| formula | space group | functional | remark | result |
|---|---|---|---|---|
| La3InGa2 | No. 123 | r²SCAN | - | C11 73.6 GPa; C12 44.6 GPa; C13 45.3 GPa; C33 72.4 GPa; C44 41.9 GPa; C66 41.3 GPa |
| Sm3OsO7 | No. 63 | r²SCAN | - | C44 67.0 GPa; C55 97.9 GPa; C66 85.4 GPa |
| Ca4V2O9 | No. 165 | r²SCAN | elastically unstable | C11 233 GPa; C12 131 GPa; C13 61.3 GPa; C33 193 GPa; C44 8.7 GPa; C14 23.7 GPa |
| Y2HfTaN4 | P2/m | r²SCAN | - | C11 440 GPa; C12 121 GPa; C13 143 GPa; C22 439 GPa; C23 147 GPa; C33 438 GPa |
| IrPtGe6S2 | No. 2 | r²SCAN | - | C45 -1.9 GPa; C46 -3.3 GPa; C56 8.7 GPa |
| PbB5O7F3 | No. 36 | r²SCAN | - | C44 9.7 GPa; C55 89.4 GPa; C66 8.4 GPa |
| SrCrRhP2 | I-4m2 | r²SCAN | - | C11 180 GPa; C12 55.0 GPa; C13 56.3 GPa; C33 89.2 GPa; C44 32.2 GPa; C66 75.0 GPa |
| V4MoPt5 | No. 123 | r²SCAN | - | C11 482 GPa; C12 11.6 GPa; C13 132 GPa; C33 398 GPa; C44 161 GPa; C66 64.1 GPa |
| Sr2Cu(SeO3)2Cl2 | No. 14 | r²SCAN | - | C46 2.3 GPa |
| ZnScAlS4 | Imma | r²SCAN | - | C11 149 GPa; C12 39.2 GPa; C13 65.9 GPa; C22 154 GPa; C23 71.0 GPa; C33 123 GPa |
| Bi4FeAl7O18 | No. 3 | r2SCAN+U | - | C46 0.3 GPa |
| Sc5SeS5 | C2/m | r²SCAN | - | C46 -1.8 GPa |